DFT results

Formula & Symmetry & Functional & Mean electronic permittivity \\
\hline
Ba$_2$PdO$_3$ & Immm, No. 71 & r²SCAN & 5.36 \\
Zn$_2$In$_2$S$_5$ & P6$_3$mc, No. 186 & r²SCAN+rVV10 and r²SCAN & 7.28 \\
thortveitite-type Ca$_2$As$_2$O$_7$ & - & r²SCAN & 2.89 \\